With r2SCAN, we obtain for Cr2N in P2/c an average partial charge on chromium by Bader partitioning of 0.80 e and an average partial charge on nitrogen by Bader partitioning of -1.59 e.

Calculations on IrNiTi in P63/mmc with r2SCAN yield a ρλ along the worst axis of 12.9 ×10⁻¹⁶ Ω m².

Calculations on RhCu5Ir3 in Imm2 with r2SCAN yield a density of electronic states g(E) within roughly 0.2 eV on either side of the Fermi level of 1.027 states/eV per atom.

With HSE06, we obtain for SrMnSeO6 in P312 a calculated smallest valence-to-conduction band separation at the same k-point of 4.11 eV.

With r2SCAN, we obtain for MgCaLi2Br4Cl2 in P1 (remark: without LO-TO splitting) a highest phonon wavenumber at q = 0 (without LO–TO splitting) of 293 cm^-1.

With r2SCAN+rVV10, we obtain for AuAgF5 in C2/c an enthalpy of formation of -1.24 eV/atom.

Calculations on NdNiSn in Pnma with r2SCAN yield a bulk modulus B0 of 85 GPa.

With r2SCAN, we obtain for Ti2O9P2 in C2/m (T = 300 K) a frequency below which phonons contribute 50% of κL in 100 nm grains of 99 cm^-1 and a frequency below which phonons contribute 90% of κL in 100 nm grains of 301 cm^-1.

Calculations on AuKTe in P63/mmc with r2SCAN + SOC (remark: The undoped crystal's own electrons and holes change the coefficient by 10 μV/K or more up to 10²⁰ per cm³ at 300 K, up to 10²⁰ at 600 K and up to 10²⁰ at 900 K, and the second set's often at heavier doping and lower temperature too. Those values, of which some even have their sign reversed, hang on the overlap, and on giving electrons and holes the same relaxation time. r2SCAN can close a real gap) yield a ni(300 K) of 1.1e+19 cm^-3, a ni(600 K) of 2.3e+19 cm^-3 and a ni(900 K) of 4e+19 cm^-3.

Calculations on ZnTe in F-43m (+1.2% uniaxial strain along [001]) with HSE06 yield a calculated minimum direct band gap of 2.194 eV. Measurements on unstrained ZnTe (zinc blende, F-43m) find a band gap of 2.25 eV.

With r2SCAN, we obtain for Be3MgRbF9 in P-6c2 an energy separation between the two highest valence bands of 0.00 eV.

With r2SCAN+U+rVV10, we obtain for Cr2CdRb3Cl9 in P-3m1 a volume of 25.4 Å3/atom.